When Ni1 O10 P2 V2 (P21/c, no. 14) is calculated with r2SCAN+U, the C44 is 77.9 GPa, the C55 is 69.3 GPa, the C66 is 79.1 GPa, the C15 is 40.4 GPa, the C25 is 4.7 GPa and the C35 is 36.0 GPa.

We ran DFT-r2SCAN on Ba1 Mg1 O7 Si2 Sr1 (P21, no. 4) and found that its mean phonon frequency ⟨ω⟩ for Ba atoms is 107 cm^-1, its mean phonon frequency ⟨ω⟩ for Sr atoms is 132 cm^-1, its mean phonon frequency ⟨ω⟩ for Mg atoms is 358 cm^-1, its mean phonon frequency ⟨ω⟩ for Si atoms is 588 cm^-1 and its mean phonon frequency ⟨ω⟩ for O atoms is 473 cm^-1.

We ran HSE06 + SOC on Cu1 Mg1 P1 (Pnma, no. 62) and found that its intrinsic Seebeck coefficient at 300 K is -32 μV/K, its intrinsic Seebeck coefficient at 600 K is -33 μV/K and its intrinsic Seebeck coefficient at 900 K is -30 μV/K.

We ran DFT-HSE06 on S8 Sn3 Te1 (R-3m, no. 166) and found that its electronic contribution to the dielectric constant is 7.87, its RI is 2.81, its birefringence δ is 0.827, its reflectivity below the band gap is 0.225 and its clamped-ion polarisability is 47.3 Å³ per formula unit.